Computed values

DFT (LDA) predicts that In2SeS [R3m] has a volume of the conventional unit cell (hexagonal axes, 12 atoms) of 313.4 Å³ and a volume per atom of 26.12 Å³. DFT-PBEsol gives Ta2NbSi6 [C222] a volume of the conventional unit cell (18 atoms) of 258.1 Å³. DFT-r2SCAN predicts that Mn2Fe3Pt3 [R-3m] (remark: not the ground state) has a volume of the conventional unit cell (hexagonal axes, 24 atoms) of 339.0 Å³. DFT-r2SCAN predicts that Rh5Pt6Cu [Immm] has a volume of the conventional unit cell (24 atoms) of 345.8 Å³. rigid-ion Morse (force field) gives Ba2ZnO3 [C2/c] a volume of the conventional unit cell of 837.6 Å³, a number of atoms in the cell of 48 and a volume per atom of 17.45 Å³. r²SCAN+rVV10 gives Sr8As2N3 [C2/m] a volume of the conventional unit cell (26 atoms) of 750.9 Å³ and a volume per atom of 28.88 Å³. DFT-PBEsol gives Ba2ZrTiO6 [Fm-3m] a volume of the conventional unit cell (40 atoms) of 550.9 Å³. DFT (LDA) predicts that L12-ordered Fe3Pt (remark: doubtful) has a volume of the conventional unit cell of 43.75 Å³, a number of atoms in the cell of 4 and a volume per atom of 10.94 Å³. DFT-PBE gives In5GaPSb5 [Cm] a volume of the conventional unit cell (24 atoms) of 805.4 Å³ and a volume per atom of 33.56 Å³. DFT-r2SCAN predicts that Nb3Pt4Al2 [C2/m] has a volume of the conventional unit cell of 282.1 Å³, a number of atoms in the cell of 18 and a volume per atom of 15.67 Å³. DFT (LDA) predicts that Sc3Te4 [C2/m] has a volume of the conventional unit cell (Z = 2) of 376.3 Å³ and a volume per atom of 26.88 Å³. r²SCAN+rVV10 predicts that tin selenide [P2_1/m] has a volume of the conventional unit cell of 107.2 Å³, a number of formula units Z of 2 and a volume per atom of 26.81 Å³.